{"compound": "AlGa2P2Sb", "space_group": "P3m1", "method": "PET-MAD-S 1.6+D3(BJ) (machine-learned potential)", "unit cell volume [Å³]": 136.5, "number of atoms in the cell": 6}
{"compound": "Hg5MgSe4Te2", "space_group": "P31m", "method": "PET-OMat-S+D3(BJ) (machine-learned potential)", "unit cell volume [Å³]": 368.7, "number of atoms in the cell": 12, "volume per atom [Å³]": 30.72}
{"compound": "HfTiCN", "space_group": "Pmm2", "method": "GGA-PBEsol", "unit cell volume (Z = 1) [Å³]": 44.62, "volume per atom [Å³]": 11.16}
{"compound": "Mg2Cd3S2Te3", "space_group": "Imm2", "method": "GGA-PBEsol", "unit cell volume [Å³]": 588.9, "number of formula units Z": 2}